We ran DFT (LDA) on In2LiPd in Fm-3m and found that its unit cell volume is 265.6 Å³, its number of atoms in the cell is 16 and its volume per atom is 16.60 Å³. When AuBiIn2 in F-43m is calculated with DFT-r2SCAN, the unit cell volume is 406.4 Å³ and the number of atoms in the cell is 16.